Calculated properties

Al2Na2Sb2O7 [P321, #150] by PBE => total magnetic moment 0.00 μB per formula unit
PdLaSbO6 [P312, #149] by r²SCAN+rVV10 => total spin moment per formula unit 0.00 μB
L12 Pd3Mn [Pm-3m, #221] by HSE06 (remark: other calculations of this phase find no net moment) => M_tot per f.u. 5.19 μ_B
Gd2Ba3P4S16 [Pbcn, #60] by HSE06+D3 (remark: in its own antiferromagnetic order) => total spin moment 0.00 μB per formula unit
Mg2BaO3 [Immm, #71] by r2SCAN => total magnetic moment 0.00 μB per formula unit
pyrochlore Nb2Sn2O7 by r2SCAN => total magnetic moment per formula unit 0.00 μB
C12H12AgCuN3O7 [P-1, #2] by r²SCAN+rVV10 => magnetic moment 1.00 μB per formula unit
NiCo5 [Cmmm, #65] by HSEsol => magnetic moment 10.33 μB per formula unit